DFT results

Compound & Symmetry & Functional & Result \\
\hline
InAsS & P2$_1$/m, monoclinic & LDA & cell volume V 123.8 Å³; number of atoms in the cell 6 \\
SrLi$_2$Se$_2$ & P$\bar{3}$m1, trigonal & r2SCAN+rVV10 & cell volume V 114.5 Å³; number of formula units Z 1 \\
Hg$_3$Cd$_2$S$_2$Te$_3$ & R3m, rhombohedral & PBEsol & cell volume V (hexagonal axes) 912.6 Å³; number of formula units Z 3 \\
BaIn2Si3O10 & P21/m & r²SCAN & cell volume V (Z = 2) 408.3 Å³ \\